Computed values

[DFT-HSE06] Sc3N2 (R-3m, No. 166): unit cell volume (hexagonal axes, Z = 3) = 212.3 Å³
[DFT-r2SCAN] LiSbP4O12 (C2/c, No. 15): conventional cell volume (72 atoms) = 903.6 Å³
[DFT-r2SCAN] BaSr2CaPd (P4/mmm): conventional cell volume = 220.9 Å³, number of atoms in the cell = 5
[r2SCAN+rVV10] Zr6RhNi (Pm-3, No. 200): unit cell volume (8 atoms) = 156.0 Å³, volume per atom = 19.50 Å³
[vdW-DF3-opt1] LaCd5 (P6/mmm, No. 191): volume of the unit cell = 141.9 Å³, number of atoms in the cell = 6
[DFT-PBE] DyLaRu6B3C (P-6m2, No. 187): conventional cell volume = 159.4 Å³, number of atoms in the cell = 12
[PET-OMat-S (machine-learned potential)] CePtZn2 (Cmcm): unit-cell volume (Z = 4) = 306.6 Å³
[vdW-DF-cx] Ir5Al3 (Cmmm, No. 65): cell volume V (Z = 2) = 223.4 Å³